Compound & Space group & Method & Total magnetization [μB per formula unit] \\
\hline
TiHCl$_2$ & #15 & r²SCAN+U+rVV10 & 0.00 \\